Li2CrO3 (space group C2/m) was studied in r2SCAN+U, where its cell volume equals 204.7 Å³ and its number of formula units Z equals 4.

Within r²SCAN, TiNb3C3 (space group R3m) is found to have a cell volume (hexagonal axes, 21 atoms) of 257.9 Å³ and a volume per atom of 12.28 Å³.

Within MACE-MPA-0 (machine-learned potential), BaAg2SnTe2SSe (space group P1) is found to have a conventional cell volume (8 atoms) of 250.4 Å³ and a volume per atom of 31.29 Å³.

Within r²SCAN, Sr7Ag3 (space group P63mc) is found to have a unit cell volume (Z = 2) of 813.8 Å³ and a volume per atom of 40.69 Å³.

Cu3Sc3SeS5 (space group P31m) was studied in PET-OMat-S (machine-learned potential), where its unit cell volume (12 atoms) equals 259.8 Å³ and its volume per atom equals 21.65 Å³.

Within HSE06, ordered Mg0.25Zn0.75Te0.25Se0.75 (space group Pm) is found to have a unit cell volume (8 atoms) of 203.3 Å³.

Li2PdO2 (space group Immm) was studied in MACE-MPA-0+D3(BJ) (machine-learned potential), where its cell volume (Z = 2) equals 104.0 Å³.

Mn8Fe3NiAs4 (space group P-43m) was studied in PBEsol (remark: doubtful), where its conventional cell volume (Z = 1) equals 181.4 Å³ and its volume per atom equals 11.34 Å³.

Within HSE06, ordered Hg0.4Zn0.6Se0.6Te0.4 (space group Cm) is found to have a conventional cell volume (20 atoms) of 555.0 Å³.

InAl2PAs2 (space group I-4m2) was studied in GFN1-xTB (tight binding), where its cell volume (12 atoms) equals 279.2 Å³.

Within PBEsol, Sn3Sb2As (space group I4/mmm) is found to have a volume of the unit cell (12 atoms) of 319.6 Å³.

Within r²SCAN, Ag4CuNi4 (space group C2/m) is found to have a unit-cell volume of 246.5 Å³, a number of formula units Z of 2 and a volume per atom of 13.70 Å³.

LaPdAl2Ge (space group I4mm) was studied in r²SCAN, where its unit-cell volume (Z = 2) equals 200.0 Å³ and its volume per atom equals 20.00 Å³.

Within r2SCAN+U, CuCo2F6 (space group P42/mnm) is found to have a unit cell volume of 206.3 Å³ and a number of formula units Z of 2.

Within MACE-MPA-0 (machine-learned potential), ordered Ir2NiAl0.5In2.5 (space group I4/mmm) is found to have a volume of the unit cell of 385.6 Å³, a number of atoms in the cell of 24 and a volume per atom of 16.07 Å³.

Within CHGNet 0.3.0 (machine-learned potential), V5Mo3 (space group P4/mmm) is found to have a volume of the conventional unit cell of 113.3 Å³, a number of atoms in the cell of 8 and a volume per atom of 14.16 Å³.

ordered Mg0.5Cd0.125Hg0.125Zn0.25Se (space group Pm) was studied in PBEsol, where its unit cell volume (16 atoms) equals 412.5 Å³.

Pt was studied in WC, where its conventional cell volume equals 60.55 Å³ and its number of atoms in the cell equals 4.

MnNbSi2 (space group P21) was studied in PBEsol, where its cell volume (8 atoms) equals 108.9 Å³ and its volume per atom equals 13.61 Å³.

Mg5CdS6 (space group C2/m) was studied in r2SCAN+rVV10, where its conventional cell volume equals 431.0 Å³, its number of formula units Z equals 2 and its volume per atom equals 17.96 Å³.

Within SCAN+rVV10, Ba2IrZnS6 (space group Fm-3m) is found to have a cell volume V of 874.2 Å³ and a number of atoms in the cell of 40.

C14 ZrAl2 (space group P63/mmc) was studied in PBE0, where its unit cell volume equals 210.1 Å³ and its number of atoms in the cell equals 12.

Ga4Se3S (space group C2/m) was studied in r2SCAN+D3(BJ), where its conventional cell volume equals 762.7 Å³, its number of formula units Z equals 4 and its volume per atom equals 23.83 Å³.

Within r²SCAN, Cu4Pb3Ge (space group I4/mmm) is found to have a conventional cell volume of 625.0 Å³ and a number of atoms in the cell of 32.

Within PBEsol, MnFeRhSi (space group F-43m) is found to have a conventional cell volume (16 atoms) of 188.0 Å³ and a volume per atom of 11.75 Å³.

La2TeSeCl2 (space group Pmm2) was studied in rVV10, where its volume of the conventional unit cell (Z = 1) equals 210.6 Å³.

Within PET-OMat-S (machine-learned potential), Ir5Tl (space group Cmmm) is found to have a unit cell volume of 189.3 Å³, a number of atoms in the cell of 12 and a volume per atom of 15.77 Å³.

Within HISS, Cu3In2Sn3 (space group R-3m) (remark: doubtful: it relaxed to a cell whose proportions differ from the given one's by over 8%) is found to have a unit cell volume (hexagonal axes, 24 atoms) of 495.7 Å³.

Within PBEsol, Cu4Pd2Co8NiPt (space group I4/mmm) is found to have a cell volume of 370.7 Å³, a number of formula units Z of 2 and a volume per atom of 11.58 Å³.

KCaZrTaO6 (space group F-43m) was studied in SevenNet-l3i5 (machine-learned potential), where its unit cell volume (40 atoms) equals 551.1 Å³ and its volume per atom equals 13.78 Å³.

Within r²SCAN, GeSn2C3 (space group P3m1) is found to have a unit-cell volume (12 atoms) of 176.4 Å³.

Hf2CuH2 (space group I4/mmm) was studied in LDA, where its unit cell volume equals 113.7 Å³, its number of formula units Z equals 2 and its volume per atom equals 11.37 Å³.